Computed values

r2SCAN+rVV10 gives C6H4Cl2MnN2 [P21/c] a vibrational entropy at 50 K of 34 J/(mol K), a vibrational entropy at 100 K of 90 J/(mol K), a vibrational entropy at 200 K of 177 J/(mol K), a vibrational entropy at 298 K of 244 J/(mol K), a vibrational entropy at 600 K of 402 J/(mol K) and a vibrational entropy at 1000 K of 549 J/(mol K).

r2SCAN+rVV10 gives Cs2NpBr6 [Fm-3m] a vibrational entropy at 50 K of 123.3 J/(mol K), a vibrational entropy at 100 K of 242.1 J/(mol K), a vibrational entropy at 200 K of 385.2 J/(mol K), a vibrational entropy at 298 K of 472.5 J/(mol K), a vibrational entropy at 600 K of 627.3 J/(mol K) and a vibrational entropy at 1000 K of 741.6 J/(mol K).

DFT-r2SCAN predicts that Ga2TaSbO8 [Cmmm] has a vibrational entropy at 50 K of 11 J/(mol K), a vibrational entropy at 100 K of 46 J/(mol K), a vibrational entropy at 200 K of 131 J/(mol K), a vibrational entropy at 298 K of 209 J/(mol K), a vibrational entropy at 600 K of 385 J/(mol K) and a vibrational entropy at 1000 K of 529 J/(mol K).

r2SCAN+rVV10 predicts that CuC6O4N8H4 [P-1] has a vibrational entropy at 50 K of 34 J/(mol K), a vibrational entropy at 100 K of 104 J/(mol K), a vibrational entropy at 200 K of 225 J/(mol K), a vibrational entropy at 298 K of 322 J/(mol K), a vibrational entropy at 600 K of 564 J/(mol K) and a vibrational entropy at 1000 K of 794 J/(mol K).

DFT-r2SCAN predicts that Sr6HoSc(BO3)6 [R-3] has a vibrational entropy at 50 K of 45 J/(mol K), a vibrational entropy at 100 K of 170 J/(mol K), a vibrational entropy at 200 K of 416 J/(mol K), a vibrational entropy at 298 K of 614 J/(mol K), a vibrational entropy at 600 K of 1046 J/(mol K) and a vibrational entropy at 1000 K of 1418 J/(mol K).

DFT-r2SCAN predicts that the lithium scandium sulfide LiScS2 [R-3m] has a vibrational entropy at 50 K of 4.4 J/(mol K), a vibrational entropy at 100 K of 23.2 J/(mol K), a vibrational entropy at 200 K of 68.0 J/(mol K), a vibrational entropy at 298 K of 102.0 J/(mol K), a vibrational entropy at 600 K of 168.0 J/(mol K) and a vibrational entropy at 1000 K of 218.0 J/(mol K).

DFT-r2SCAN predicts that Er(SeO3)F [P21/c] has a vibrational entropy at 50 K of 10.8 J/(mol K), a vibrational entropy at 100 K of 37.8 J/(mol K), a vibrational entropy at 200 K of 91.2 J/(mol K), a vibrational entropy at 298 K of 133.8 J/(mol K), a vibrational entropy at 600 K of 224.4 J/(mol K) and a vibrational entropy at 1000 K of 297.6 J/(mol K).

r2SCAN+U gives the chromium tungsten oxide CrWO3 [P21/c] a vibrational entropy at 50 K of 5.0 J/(mol K), a vibrational entropy at 100 K of 20.5 J/(mol K), a vibrational entropy at 200 K of 58.0 J/(mol K), a vibrational entropy at 298 K of 92.0 J/(mol K), a vibrational entropy at 600 K of 167.0 J/(mol K) and a vibrational entropy at 1000 K of 228.0 J/(mol K).

r2SCAN+U gives the calcium nickel fluoride CaNi2F6 [P-31m] a vibrational entropy at 50 K of 12.6 J/(mol K), a vibrational entropy at 100 K of 50.4 J/(mol K), a vibrational entropy at 200 K of 135.9 J/(mol K), a vibrational entropy at 298 K of 207.0 J/(mol K), a vibrational entropy at 600 K of 350.1 J/(mol K) and a vibrational entropy at 1000 K of 461.7 J/(mol K).

DFT-r2SCAN predicts that ScCoC2 [P4/nmm] has a vibrational entropy at 50 K of 1.6 J/(mol K), a vibrational entropy at 100 K of 10.0 J/(mol K), a vibrational entropy at 200 K of 36.8 J/(mol K), a vibrational entropy at 298 K of 62.0 J/(mol K), a vibrational entropy at 600 K of 119.6 J/(mol K) and a vibrational entropy at 1000 K of 167.2 J/(mol K).

r2SCAN+U gives the barium vanadium oxide Ba2VO4 [P21/c] a vibrational entropy at 50 K of 23.1 J/(mol K), a vibrational entropy at 100 K of 67.9 J/(mol K), a vibrational entropy at 200 K of 142.1 J/(mol K), a vibrational entropy at 298 K of 196.7 J/(mol K), a vibrational entropy at 600 K of 305.9 J/(mol K) and a vibrational entropy at 1000 K of 392.0 J/(mol K).

r2SCAN+rVV10 predicts that Sn(IO3)4 [P-1] has a vibrational entropy at 50 K of 46 J/(mol K), a vibrational entropy at 100 K of 129 J/(mol K), a vibrational entropy at 200 K of 279 J/(mol K), a vibrational entropy at 298 K of 398 J/(mol K), a vibrational entropy at 600 K of 651 J/(mol K) and a vibrational entropy at 1000 K of 857 J/(mol K).